DFT results

Compound & Symmetry & Theory & Result \\
\hline
GdAgS2 & R3m & DFT (PBE) & volume of the conventional unit cell (hexagonal axes) 323.6 Å³; number of formula units Z 3 \\
Y2NbS5 & P1 & r2SCAN+rVV10 & unit cell volume 1432 Å³; number of formula units Z 9 \\
HfTiMnCo & P4mm & DFT (r2SCAN) & unit cell volume 57.32 Å³; number of atoms in the cell 4 \\
C4H10N4O2 & P-1 & r2SCAN+rVV10 & conventional cell volume (40 atoms) 322.0 Å³; volume per atom 8.050 Å³ \\
α-ZrNCl & Pmmn & DFT (r2SCAN) & volume of the conventional unit cell 123.4 Å³; number of atoms in the cell 6 \\
Ag4Rh2HgSi & R3m & optB88-vdW & cell volume V (hexagonal axes) 399.1 Å³; number of formula units Z 3 \\
antiperovskite Sr3SnO & Pm-3m & DFT (PBEsol) & volume of the conventional unit cell 132.8 Å³; number of formula units Z 1 \\
Cd2Sn3O8 & C2/m & DFT (PBEsol) & volume of the conventional unit cell (26 atoms) 354.4 Å³ \\
CrNbSe2O10 & P4 & CHGNet 0.3.0 (machine-learned potential) & volume of the conventional unit cell 183.0 Å³; number of formula units Z 1 \\
HfZrTi2Fe4Ir4Ga4 & I-42m & PET-OMat-S (machine-learned potential) & cell volume 455.6 Å³; number of formula units Z 2; volume per atom 14.24 Å³ \\
EuAu2P2 & I4/mmm & DFT (r2SCAN) & cell volume (Z = 2) 194.4 Å³ \\
zinc-blende BP & F-43m & PBE+D3(BJ) & unit-cell volume (8 atoms) 91.77 Å³; volume per atom 11.47 Å³ \\
NaInS2 & R-3m & DFT (r2SCAN) & unit cell volume (hexagonal axes, Z = 3) 250.8 Å³ \\
SrLa2Al2Ge4 & Cm & PET-OMAD-S (machine-learned potential) & volume of the conventional unit cell (Z = 2) 410.7 Å³; volume per atom 22.82 Å³ \\
TlFe(SO4)2 & R-3 & DFT (r2SCAN) & cell volume V (hexagonal axes, Z = 3) 503.3 Å³ \\
Ta3NbS6 & P6322 & DFT (r2SCAN) & volume of the conventional unit cell 368.0 Å³; number of formula units Z 2 \\
W3MoO12 & P4 & PET-OMAD-S (machine-learned potential) & unit cell volume (16 atoms) 218.1 Å³; volume per atom 13.63 Å³ \\
Sr3Al3Si2NbO14 & P321 & MS-B86bl & unit cell volume 304.0 Å³; number of formula units Z 1 \\
Zr4C3 & R-3m & DFT (r2SCAN) & volume of the unit cell (hexagonal axes, 21 atoms) 314.2 Å³; volume per atom 14.96 Å³ \\
Rb2NiO2 & I4/mmm & SevenNet-0+D3(BJ) (machine-learned potential) & unit-cell volume 224.8 Å³; number of formula units Z 2 \\
SrIrRh & Imma & MS-B86bl & unit cell volume 228.2 Å³; number of atoms in the cell 12 \\
Ni2MnIn & Fm-3m & DFT (LDA) & cell volume V (16 atoms) 205.8 Å³ \\
In2AlAs2Sb & P3m1 & DFT (r2SCAN) & unit cell volume 172.6 Å³; number of formula units Z 1; volume per atom 28.76 Å³ \\
Co2Fe4O9 & P-3c1 & DFT (r2SCAN) & cell volume 285.0 Å³; number of formula units Z 2; volume per atom 9.500 Å³ \\
MnCo4Al5 & P4/mmm & CHGNet 0.3.0 (machine-learned potential) & conventional cell volume 118.7 Å³; number of formula units Z 1 \\
NaMgAl13Te20 & P1 & r2SCAN+rVV10 & cell volume V 1122 Å³; number of atoms in the cell 35 \\
Ru8SiGe3 & P-6m2 & SevenNet-0 (machine-learned potential) & unit-cell volume 168.6 Å³; number of formula units Z 1 \\
Ag3Cu3Al2 & Pmm2 & PET-OMat-S (machine-learned potential) & unit cell volume 118.8 Å³; number of atoms in the cell 8 \\
SmZrPt6 & P4/mmm & DFT (r2SCAN) & unit-cell volume 135.8 Å³; number of formula units Z 1 \\
TaIrNi & P63/mmc & DFT (PBEsol) & unit-cell volume 82.86 Å³; number of atoms in the cell 6 \\
ZnIn2Se4 & R3m & LDA+U & volume of the unit cell (hexagonal axes, 21 atoms) 523.0 Å³ \\
Na6Cr2O9 & Fm-3m & DFT (r2SCAN) & conventional cell volume 959.5 Å³; number of atoms in the cell 68; volume per atom 14.11 Å³ \\